compound & space group & system & method & phonon frequency below which 50% of the heat is carried [1/cm] & phonon frequency below which 90% of the heat is carried [1/cm] \\
\hline
GaCr(BO3)2 & R-3 & at 600 K & r²SCAN+U & 120 & 308 \\
Cl3 Co1 Cs1 & P6$_{3}$/mmc & calculated at 300 K & r²SCAN+U+rVV10 & 49 & 158 \\
Ca5 F22 Zr3 & P2$_{1}$2$_{1}$2 & calculated at 300 K & DFT-r2SCAN & 50 & 181 \\
trirutile Al$_{2}$TeO$_{6}$ & - & calculated at 600 K & DFT-r2SCAN & 123 & 372 \\
In1 Se3 & P1 & calculated at 600 K & r²SCAN+rVV10 & 27 & 66 \\
Pm2O3 & Ia-3 & at 300 K & DFT-r2SCAN & 45 & 107 \\
double perovskite Ca$_{2}$FeSbO$_{6}$ & - & calculated at 600 K & r²SCAN+U & 84 & 227 \\
Ba3 O6 Rh1 Sc1 & R-3c & calculated at 600 K & DFT-r2SCAN & 64 & 270 \\
Cl2 Eu7 F12 & P-6 & calculated at 300 K & DFT-r2SCAN & 32 & 101 \\
I1 La1 O1 & P4/nmm & calculated at 600 K & r²SCAN+rVV10 & 54 & 324 \\
Mo1 N3 Sr1 & P1 & calculated at 600 K & DFT-r2SCAN & 62 & 184 \\
Bi1 La1 O2 Se1 & P2$_{1}$/m & calculated at 300 K & DFT-r2SCAN & 42 & 279 \\
Hf2 N2 Se1 & P6$_{3}$/mmc & calculated at 300 K & DFT-r2SCAN & 97 & 172 \\
Fe6 Ge5 & C2/m & calculated at 600 K & DFT-r2SCAN & 59 & 178 \\
Hf2 In1 O12 P3 & R-3c & calculated at 300 K & DFT-r2SCAN & 99 & 320 \\
ZnGaPS & R3m & at 300 K & DFT-r2SCAN & 49 & 112 \\
SrCo2(AsO4)2 & P-1 & at 300 K & r²SCAN+U & 51 & 167 \\
Zn2GaSbO6 & R3 & at 300 K & DFT-r2SCAN & 64 & 193 \\
Cu2 Hg1 S3 Sn1 Te1 & Cm & calculated at 300 K & DFT-r2SCAN & 24 & 82 \\
Au3 Bi4 La3 & I-43d & calculated at 600 K & r²SCAN+rVV10 & 24 & 50 \\
CmHCl$_{2}$ & R3m & calculated at 300 K & r²SCAN+rVV10 & 53 & 107 \\
Ba1 La2 Se4 & Cmcm & calculated at 300 K & r²SCAN+rVV10 & 51 & 146 \\
orthorhombic LaS$_{2}$ & - & calculated at 300 K & DFT-r2SCAN & 52 & 130 \\
ordered In$_{0.75}$Al$_{1.25}$O$_{3}$ & Ia-3d & calculated at 600 K & DFT-r2SCAN & 59 & 402 \\
Al2 O14 P4 Sr1 & P-1 & calculated at 600 K & DFT-r2SCAN & 131 & 501 \\
Co1 Fe1 La2 O6 & R-3 & calculated at 600 K & r²SCAN+U & 95 & 369 \\
Be3 Ge3 Mn4 O12 S1 & P-43n & calculated at 600 K & r²SCAN+U & 49 & 104 \\
Sr5Nb4O15 & P-3c1 & at 300 K & DFT-r2SCAN & 54 & 221 \\
B2 O5 Sr1 Zn1 & C2 & calculated at 300 K & DFT-r2SCAN & 50 & 129 \\
Mg1 O4 Sc2 & Fd-3m & calculated at 300 K & DFT-r2SCAN & 84 & 219 \\
Mn2 O8 Sn1 Sr2 & C2/m & calculated at 300 K & r²SCAN+U & 68 & 184 \\
Gd1 K1 O3 Pd1 & C2/m & calculated at 300 K & DFT-r2SCAN & 51 & 197 \\